When Ni3Sn2 [R-3m] is calculated with HISS, the density of states within about 0.2 eV of the Fermi energy is 0.383 states/eV per atom.
When ZrPdSn [F$\bar{4}$3m] (+2% biaxial strain in (111), no Poisson relaxation) is calculated with PET-MAD-S 1.6 (machine-learned potential), the wavenumber of the lowest-lying optical phonon at the Brillouin zone centre (negative if imaginary) is 160.1 cm^-1.
When La6FeSn2S14 [P3] is calculated with r²SCAN and HSE06, the C15 is -0.8 GPa.
We ran r²SCAN+rVV10 with HSE06 band edges on GaSe(0001) [P$\bar{6}$m2] with a MgGeP$_{2}$(110) [I$\bar{4}$2d] overlayer and found that its valence band step from GaSe to MgGeP$_{2}$ is -0.20 eV and its conduction band step from GaSe to MgGeP$_{2}$ is 0.11 eV.
When BaTiO$_{3}$(110) [P4mm] with a TiAl$_{3}$(001) [I4/mmm] overlayer is calculated with r²SCAN+rVV10 (remark: this method failed a lab check: work of separation), the separation work is 2.00 J m⁻².
We ran r²SCAN+U on BeNiGe$_{2}$O$_{6}$ [C2/c] and found that its 3d orbital population per Ni atom (occupied states) is 8.2, its normalized first moment of the occupied Ni 3d projected density of states about the VBM is -2.36 eV, its 4s orbital population per Ge atom (occupied states) is 0.5, its normalized first moment of the occupied Ge 4s projected density of states about the VBM is -7.73 eV, its 4p orbital population per Ge atom (occupied states) is 1.0 and its normalized first moment of the occupied Ge 4p projected density of states about the VBM is -4.55 eV.
We ran r²SCAN+rVV10 on Tl$_{2}$UOF$_{5}$ [I4mm] and found that its abs(m$_{spin}$) on U (SOC) is 0.72 μB.
We ran r²SCAN on Mg4AuZn [I422] and found that its 5d orbital population per Au atom (occupied states) is 9.8, its centroid of the occupied Au 5d PDOS (E$_{F}$ = 0) is -5.51 eV, its 3d orbital population per Zn atom (occupied states) is 10 and its centroid of the occupied Zn 3d PDOS (E$_{F}$ = 0) is -7.83 eV.